| formula | symmetry | functional | remark | result |
|---|---|---|---|---|
| zirconium vanadium oxide (ZrVO4) | P2/c | r2SCAN+U | - | total magnetic moment 0.00 μB/formula unit |
| Ni3Rh4 | I4/mmm | DFT-r2SCAN | the magnetic order is undecided | net magnetic moment 5.93 μB per formula unit |
| MoOs3Al2 intermetallic | P-3m1 | r2SCAN+rVV10 | - | total magnetic moment 0.00 μB per formula unit |
| mercury gold titanium nitride (HgAu2Ti4N3) | R-3m | DFT-r2SCAN | - | magnetic moment 0.00 μB/formula unit |
| lanthanum iron silicide (La3Fe4Si4) | I4/mmm | DFT-r2SCAN | - | magnetic moment per formula unit 0.00 μB |
| potassium plutonium oxide (K2Pu2O7) | C2/c | DFT-r2SCAN | - | total spin moment 4.00 μB per formula unit |
| cesium mercury selenide (CsHg2Se3) | C2 | r2SCAN+rVV10 | - | net magnetic moment 0.00 μB per formula unit |
| Cr2P2O7 | C2/m | DFT-HSE06 | other calculations of this phase find no net moment | magnetic moment 8.00 μB/formula unit |
| MnFeCo3Ni3 | R-3m | DFT (LDA) | another spin order may be lower | net moment 9.96 μB/formula unit |
| AgHgTeI | P2_12_12_1 | r2SCAN+rVV10 | - | net moment per formula unit 0.00 μB |
| yttrium indium sulfide (YInS2) | C2/m | r2SCAN+rVV10 | - | magnetic moment 0.00 μB per formula unit |
| RbK2Ta(O2)4 | I-42m | r2SCAN+rVV10 | - | total magnetization 0.00 μB per formula unit |
| lithium beryllium nitride (LiBeN) | P2_1/c | DFT-r2SCAN | - | total spin moment 0.00 μB per formula unit |
| MnCo7Al6 | R-3 | DFT-r2SCAN | - | net magnetic moment 5.12 μB per formula unit |
| Li4Pd2Sn intermetallic | P1 | r2SCAN+rVV10 | - | net moment per formula unit 0.00 μB |
| cesium molybdenum oxide (Cs2MoO4) | Fd-3m | DFT-HSE06 | - | net moment 0.00 μB/formula unit |
| potassium platinum phosphide (KPt2P) | P6_3/mmc | DFT-r2SCAN | - | magnetic moment 0.00 μB/formula unit |
| Ti8ON3 | Cmmm | DFT-r2SCAN | - | net magnetic moment 0.00 μB per formula unit |
| HfFe2Al intermetallic | Immm | DFT-HSE06 | doubtful: the cell isn't fully relaxed; another spin order may be lower | magnetic moment 1.02 μB/formula unit |
| europium zinc silicide (EuZnSi) | Immm | DFT-PBEsol | another spin order may be lower | total magnetization 6.97 μB per formula unit |
| KYbSiS4 | P21 | DFT-PBE | in its own antiferromagnetic order | magnetic moment 0.00 μB per formula unit |
| bismuth iridium oxide (BiIr2O6) | P-31m | r2SCAN+rVV10 | - | total magnetic moment 0.00 μB/formula unit |
| niobium carbide (Nb4C3) | R-3m | DFT-r2SCAN | - | net moment 0.00 μB/formula unit |
| calcium lead molybdenum oxide (Ca2PbMoO6) | Cmcm | DFT-r2SCAN | - | total magnetic moment 0.00 μB per formula unit |
| Mg7Zn16GeS24 | Pm | r2SCANh | - | magnetic moment 0.00 μB/formula unit |
| YCoSi | P4/nmm | r2SCAN+rVV10 | - | total magnetic moment per formula unit 0.26 μB |
| strontium cerium oxide (SrCe2O4) | Cmcm | DFT-r2SCAN | the magnetic order is undecided | net magnetic moment 1.99 μB/formula unit |
| strontium molybdenum oxide (SrMoO3) | C2/m | r2SCAN+U | - | net magnetic moment 0.00 μB per formula unit |
| bismuth uranium oxide (BiUO) | P4/nmm | DFT-r2SCAN | - | magnetic moment per formula unit 0.00 μB |
| Hf2CrN3 | Fmmm | DFT-PBEsol | another spin order may be lower | total magnetization 2.59 μB per formula unit |
| zinc-blende AlP | - | HSEsol | - | magnetic moment 0.00 μB per formula unit |
| lithium ruthenium chloride (LiRuCl6) | R-3 | DFT-HSE06 | not the ground state | net magnetic moment per f.u. 3.00 Bohr magnetons |